Simulation summary

[r²SCAN] Zr2RhPd (P4/mmm): unit cell volume = 72.40 Å³, number of atoms in the cell = 4
[PBE] YCoAl9 (P63/mmc, #194): unit cell volume (Z = 2) = 384.3 Å³
[PBE] ordered Sn0.25Si0.75 (Pmma, #51): unit cell volume (8 atoms) = 189.8 Å³
[r2SCANh] ordered Be2GaGe1.5Si0.5N5 (C2, #5): unit cell volume (40 atoms) = 375.2 Å³
[rVV10] TiAl2 (P21/m, #11): unit cell volume = 97.01 Å³, number of atoms in the cell = 6
[PBEsol] HfZrTi2As2 (I4mm, #107): unit cell volume = 204.2 Å³, number of formula units Z = 2
[PBE] Na2Hg (I4/mcm, #140): unit cell volume (12 atoms) = 364.2 Å³
[HSE06] CaMnCoP2 (I-4m2, #119): unit cell volume = 142.1 Å³, number of formula units Z = 2
[r²SCAN] CoAlV2O8 (Cm, #8): unit cell volume = 254.6 Å³, number of formula units Z = 2
[rev-vdW-DF2] cubic perovskite strontium metagermanate: unit cell volume (5 atoms) = 56.05 Å³
[r²SCAN] CaY2 (P-3m1): unit cell volume = 108.5 Å³, number of formula units Z = 1
[r²SCAN] Mn3Fe6Ni4Pt2 (P-1) (remark: doubtful): unit cell volume (15 atoms) = 188.4 Å³
[r2SCAN+rVV10] CaV2O6 (C2/m): unit cell volume (Z = 2) = 241.9 Å³, volume per atom = 13.44 Å³
[PBEsol] LaSc3S4 (Pm-3m, #221): unit cell volume (Z = 1) = 155.4 Å³
[SevenNet-0 (machine-learned potential)] Ca3SeTe2 (P-3m1, #164): unit cell volume (6 atoms) = 184.8 Å³
[HSE06] Lu3AgO6 (P-1, #2): unit cell volume (Z = 1) = 128.6 Å³
[r2SCAN+D4] PBr4Cl5 (P1, #1): unit cell volume (20 atoms) = 651.4 Å³
[PBEsol] TiNb3WC5 (R3m, #160): unit cell volume (hexagonal axes) = 319.0 Å³, number of formula units Z = 3, volume per atom = 10.63 Å³
[PBE] ordered Ta0.5Nb0.5W3Si3Ge (Fmm2, #42): unit cell volume = 983.9 Å³, number of atoms in the cell = 64
[MEAM (force field)] hcp elemental lithium (P63/mmc, #194): unit cell volume (2 atoms) = 42.51 Å³
[PBEsol] Zn2VAsO7 (C2/m, #12): unit cell volume = 526.5 Å³, number of atoms in the cell = 44
[PBE+D3(BJ)] BeGeS3 (R3m, #160): unit cell volume (hexagonal axes) = 278.7 Å³, number of formula units Z = 3
[vdW-DF-C09] Cs2HgSe (Fm-3m, #225): unit cell volume = 576.3 Å³, number of atoms in the cell = 16
[r²SCAN] TaZr2W2Mo (Amm2, #38): unit cell volume (12 atoms) = 216.1 Å³
[PBEsol] NaScSi2O6 (C2/c): unit cell volume (40 atoms) = 460.2 Å³
[r²SCAN] Pd2CuSn (Fm-3m, #225): unit cell volume (Z = 4) = 247.1 Å³
[PBE] In2GaSc2AlN6 (Cm, #8): unit cell volume (Z = 2) = 329.9 Å³, volume per atom = 13.75 Å³
[PBEsol] Lu2HfN3 (P-3m1): unit cell volume (6 atoms) = 74.02 Å³
[r²SCAN] CaIr2Si2 (I4/mmm, #139): unit cell volume = 166.7 Å³, number of atoms in the cell = 10
[PBE] Zr3NbTi4Si8 (Pmm2): unit cell volume = 257.4 Å³, number of atoms in the cell = 16, volume per atom = 16.09 Å³
[rev-vdW-DF2] ordered MnGeSe1.5Te0.5 (Pm, #6): unit cell volume = 177.5 Å³, number of atoms in the cell = 8
[r2SCAN+rVV10] Sn5S6 (C2/m, #12): unit cell volume (Z = 2) = 534.6 Å³